{"compound": "rhombohedral AgBiSe2", "space_group": "R-3m", "system": "electrons", "method": "r2SCAN + spin-orbit coupling", "remark": "The undoped crystal's own electrons and holes change the coefficient by 10 μV/K or more up to 10¹⁸ per cm³ at 300 K, up to 10¹⁹ at 600 K and up to 10²⁰ at 900 K, and the second set's often at heavier doping and lower temperature too. Those values, of which some even have their sign reversed, hang on the gap, and on giving electrons and holes the same relaxation time. r2SCAN usually makes a gap too narrow. HSE06 gives these bands a gap of 0.38 eV", "thermopower at 300 K for a doping level of 1e+18 cm⁻³ [uV/K]": -342, "thermopower at 300 K for a doping level of 1e+19 cm⁻³ [uV/K]": -207, "thermopower at 300 K for a doping level of 1e+20 cm⁻³ [uV/K]": -80, "thermopower at 300 K for a doping level of 1e+21 cm⁻³ [uV/K]": -36}
{"compound": "tetragonal AuLaSb2", "space_group": "P4/nmm", "system": "p-type conduction", "method": "r2SCAN + spin-orbit coupling", "remark": "The undoped crystal's own electrons and holes change the coefficient by 10 μV/K or more up to 10²¹ per cm³ at 300 K, up to 10²¹ at 600 K and up to 10²¹ at 900 K, and the second set's often at heavier doping and lower temperature too. Those values, of which some even have their sign reversed, hang on the overlap, and on giving electrons and holes the same relaxation time. r2SCAN can close a real gap. HSE06 gives these bands no gap", "thermopower at 300 K for a doping level of 1e+21 cm⁻³ [uV/K]": -26}
{"compound": "La2O2(CO3)", "space_group": "Ama2", "system": "electrons", "method": "r2SCAN + spin-orbit coupling", "thermopower at 300 K for a doping level of 1e+18 cm⁻³ [uV/K]": -608, "thermopower at 300 K for a doping level of 1e+19 cm⁻³ [uV/K]": -410, "thermopower at 300 K for a doping level of 1e+20 cm⁻³ [uV/K]": -220, "thermopower at 300 K for a doping level of 1e+21 cm⁻³ [uV/K]": -70}
{"compound": "AlGeS", "space_group": "R-3m", "system": "holes", "method": "r2SCAN + spin-orbit coupling", "remark": "The undoped crystal's own electrons and holes change the coefficient by 10 μV/K or more up to 10¹⁸ per cm³ at 600 K and up to 10¹⁹ at 900 K, and the second set's often at heavier doping and lower temperature too. Those values hang on the gap, and on giving electrons and holes the same relaxation time. r2SCAN usually makes a gap too narrow. HSE06 gives these bands a gap of 0.78 eV", "thermopower at 300 K for a doping level of 1e+18 cm⁻³ [uV/K]": 400, "thermopower at 300 K for a doping level of 1e+19 cm⁻³ [uV/K]": 204, "thermopower at 300 K for a doping level of 1e+20 cm⁻³ [uV/K]": 60}
{"compound": "hexagonal As4IKO6", "space_group": "P6/mmm", "system": "electrons in the conduction band", "method": "HSE06 + spin-orbit coupling", "thermopower at 300 K for a doping level of 1e+18 cm⁻³ [uV/K]": -481, "thermopower at 300 K for a doping level of 1e+19 cm⁻³ [uV/K]": -291, "thermopower at 300 K for a doping level of 1e+20 cm⁻³ [uV/K]": -144, "thermopower at 300 K for a doping level of 1e+21 cm⁻³ [uV/K]": -45}
{"compound": "monoclinic Bi4O11V2", "space_group": "Cm", "system": "p-type conduction", "method": "HSE06 + spin-orbit coupling", "thermopower at 300 K for a doping level of 1e+18 cm⁻³ [uV/K]": 648, "thermopower at 300 K for a doping level of 1e+19 cm⁻³ [uV/K]": 450, "thermopower at 300 K for a doping level of 1e+20 cm⁻³ [uV/K]": 256, "thermopower at 300 K for a doping level of 1e+21 cm⁻³ [uV/K]": 100}
{"compound": "monoclinic CaF8In2", "space_group": "C2/m", "system": "p-type conduction", "method": "r2SCAN + spin-orbit coupling", "remark": "The holes are so heavy that they may hop rather than move in bands, which the calculation assumes", "thermopower at 300 K for a doping level of 1e+18 cm⁻³ [uV/K]": 829, "thermopower at 300 K for a doping level of 1e+19 cm⁻³ [uV/K]": 630, "thermopower at 300 K for a doping level of 1e+20 cm⁻³ [uV/K]": 432, "thermopower at 300 K for a doping level of 1e+21 cm⁻³ [uV/K]": 234}
{"compound": "orthorhombic La3O8Re", "space_group": "Cmcm", "system": "p-type conduction", "method": "HSE06 + spin-orbit coupling", "thermopower at 300 K for a doping level of 1e+18 cm⁻³ [uV/K]": 738, "thermopower at 300 K for a doping level of 1e+19 cm⁻³ [uV/K]": 539, "thermopower at 300 K for a doping level of 1e+20 cm⁻³ [uV/K]": 341, "thermopower at 300 K for a doping level of 1e+21 cm⁻³ [uV/K]": 146}
{"compound": "SrCaTi2O6", "space_group": "Pmc21", "system": "electrons", "method": "r2SCAN + spin-orbit coupling", "thermopower at 300 K for a doping level of 1e+18 cm⁻³ [uV/K]": -564, "thermopower at 300 K for a doping level of 1e+19 cm⁻³ [uV/K]": -372, "thermopower at 300 K for a doping level of 1e+20 cm⁻³ [uV/K]": -218, "thermopower at 300 K for a doping level of 1e+21 cm⁻³ [uV/K]": -106}
{"compound": "cubic BaBiO3", "space_group": "Fm-3m", "system": "holes", "method": "HSE06 + spin-orbit coupling", "thermopower at 300 K for a doping level of 1e+18 cm⁻³ [uV/K]": 444, "thermopower at 300 K for a doping level of 1e+19 cm⁻³ [uV/K]": 443, "thermopower at 300 K for a doping level of 1e+20 cm⁻³ [uV/K]": 247, "thermopower at 300 K for a doping level of 1e+21 cm⁻³ [uV/K]": 54}
{"compound": "CaTi4O9", "space_group": "P4/n", "system": "electrons", "method": "r2SCAN + spin-orbit coupling", "thermopower at 300 K for a doping level of 1e+18 cm⁻³ [uV/K]": -620, "thermopower at 300 K for a doping level of 1e+19 cm⁻³ [uV/K]": -422, "thermopower at 300 K for a doping level of 1e+20 cm⁻³ [uV/K]": -227, "thermopower at 300 K for a doping level of 1e+21 cm⁻³ [uV/K]": -55}
{"compound": "hexagonal Rh2Th", "space_group": "P63/mmc", "system": "p-type conduction", "method": "HSE06 + spin-orbit coupling", "thermopower at 300 K for a doping level of 1e+18 cm⁻³ [uV/K]": 1, "thermopower at 300 K for a doping level of 1e+19 cm⁻³ [uV/K]": 1, "thermopower at 300 K for a doping level of 1e+20 cm⁻³ [uV/K]": 3, "thermopower at 300 K for a doping level of 1e+21 cm⁻³ [uV/K]": 16}
{"compound": "CsLaS2", "space_group": "R-3m", "system": "electrons", "method": "r2SCAN + spin-orbit coupling", "thermopower at 300 K for a doping level of 1e+18 cm⁻³ [uV/K]": -535, "thermopower at 300 K for a doping level of 1e+19 cm⁻³ [uV/K]": -338, "thermopower at 300 K for a doping level of 1e+20 cm⁻³ [uV/K]": -156, "thermopower at 300 K for a doping level of 1e+21 cm⁻³ [uV/K]": -42}
{"compound": "GeAsP", "space_group": "P21", "system": "holes", "method": "HSE06 + spin-orbit coupling", "thermopower at 300 K for a doping level of 1e+18 cm⁻³ [uV/K]": 510, "thermopower at 300 K for a doping level of 1e+19 cm⁻³ [uV/K]": 321, "thermopower at 300 K for a doping level of 1e+20 cm⁻³ [uV/K]": 164, "thermopower at 300 K for a doping level of 1e+21 cm⁻³ [uV/K]": 50}
{"compound": "trigonal F6Li2Si", "space_group": "P321", "system": "p-type conduction", "method": "HSE06 + spin-orbit coupling", "remark": "The holes are so heavy that they may hop rather than move in bands, which the calculation assumes", "thermopower at 300 K for a doping level of 1e+18 cm⁻³ [uV/K]": 836, "thermopower at 300 K for a doping level of 1e+19 cm⁻³ [uV/K]": 638, "thermopower at 300 K for a doping level of 1e+20 cm⁻³ [uV/K]": 440, "thermopower at 300 K for a doping level of 1e+21 cm⁻³ [uV/K]": 245}
{"compound": "monoclinic Al3N4Sc", "space_group": "Cm", "system": "electrons in the conduction band", "method": "r2SCAN + spin-orbit coupling", "thermopower at 300 K for a doping level of 1e+18 cm⁻³ [uV/K]": -357, "thermopower at 300 K for a doping level of 1e+19 cm⁻³ [uV/K]": -176, "thermopower at 300 K for a doping level of 1e+20 cm⁻³ [uV/K]": -105, "thermopower at 300 K for a doping level of 1e+21 cm⁻³ [uV/K]": -75}
{"compound": "trigonal Ga3O14Si2Sr3Ta", "space_group": "P321", "system": "p-type conduction", "method": "HSE06 + spin-orbit coupling", "thermopower at 300 K for a doping level of 1e+18 cm⁻³ [uV/K]": 740, "thermopower at 300 K for a doping level of 1e+19 cm⁻³ [uV/K]": 542, "thermopower at 300 K for a doping level of 1e+20 cm⁻³ [uV/K]": 344, "thermopower at 300 K for a doping level of 1e+21 cm⁻³ [uV/K]": 146}
{"compound": "tetragonal Ba5BiO2Sb", "space_group": "P4/mmm", "system": "p-type conduction", "method": "HSE06 + spin-orbit coupling", "thermopower at 300 K for a doping level of 1e+18 cm⁻³ [uV/K]": 318, "thermopower at 300 K for a doping level of 1e+19 cm⁻³ [uV/K]": 155, "thermopower at 300 K for a doping level of 1e+20 cm⁻³ [uV/K]": 68, "thermopower at 300 K for a doping level of 1e+21 cm⁻³ [uV/K]": 26}
{"compound": "trigonal Al2O8Si2Sr", "space_group": "P-3c1", "system": "p-type conduction", "method": "HSE06 + spin-orbit coupling", "thermopower at 300 K for a doping level of 1e+18 cm⁻³ [uV/K]": 679, "thermopower at 300 K for a doping level of 1e+19 cm⁻³ [uV/K]": 481, "thermopower at 300 K for a doping level of 1e+20 cm⁻³ [uV/K]": 285, "thermopower at 300 K for a doping level of 1e+21 cm⁻³ [uV/K]": 103}
{"compound": "scheelite CaO4W", "system": "electrons in the conduction band", "method": "HSE06 + spin-orbit coupling", "thermopower at 300 K for a doping level of 1e+18 cm⁻³ [uV/K]": -658, "thermopower at 300 K for a doping level of 1e+19 cm⁻³ [uV/K]": -460, "thermopower at 300 K for a doping level of 1e+20 cm⁻³ [uV/K]": -266, "thermopower at 300 K for a doping level of 1e+21 cm⁻³ [uV/K]": -108}
{"compound": "Bi2ZnTiO6", "space_group": "Cm", "system": "holes", "method": "r2SCAN + spin-orbit coupling", "thermopower at 300 K for a doping level of 1e+18 cm⁻³ [uV/K]": 559, "thermopower at 300 K for a doping level of 1e+19 cm⁻³ [uV/K]": 361, "thermopower at 300 K for a doping level of 1e+20 cm⁻³ [uV/K]": 164, "thermopower at 300 K for a doping level of 1e+21 cm⁻³ [uV/K]": 26}
{"compound": "åkermanite (Ca2MgO7Si2)", "system": "p-type conduction", "method": "r2SCAN + spin-orbit coupling", "thermopower at 300 K for a doping level of 1e+18 cm⁻³ [uV/K]": 761, "thermopower at 300 K for a doping level of 1e+19 cm⁻³ [uV/K]": 563, "thermopower at 300 K for a doping level of 1e+20 cm⁻³ [uV/K]": 367, "thermopower at 300 K for a doping level of 1e+21 cm⁻³ [uV/K]": 185}
{"compound": "rhombohedral In4P4SZn", "space_group": "R3m", "system": "p-type conduction", "method": "r2SCAN + spin-orbit coupling", "remark": "The undoped crystal's own electrons and holes change the coefficient by 10 μV/K or more up to 10¹⁸ per cm³ at 900 K, and the second set's often at heavier doping and lower temperature too. Those values hang on the gap, and on giving electrons and holes the same relaxation time. r2SCAN usually makes a gap too narrow. HSE06 gives these bands a gap of 1.36 eV", "thermopower at 300 K for a doping level of 1e+18 cm⁻³ [uV/K]": 470, "thermopower at 300 K for a doping level of 1e+19 cm⁻³ [uV/K]": 280, "thermopower at 300 K for a doping level of 1e+20 cm⁻³ [uV/K]": 131}
{"compound": "rhombohedral Ca4NiO6", "space_group": "R-3c", "system": "p-type conduction", "method": "r2SCAN+U + spin-orbit coupling", "remark": "The holes are so heavy that they may hop rather than move in bands, which the calculation assumes", "thermopower at 300 K for a doping level of 1e+18 cm⁻³ [uV/K]": 781, "thermopower at 300 K for a doping level of 1e+19 cm⁻³ [uV/K]": 583, "thermopower at 300 K for a doping level of 1e+20 cm⁻³ [uV/K]": 385, "thermopower at 300 K for a doping level of 1e+21 cm⁻³ [uV/K]": 193}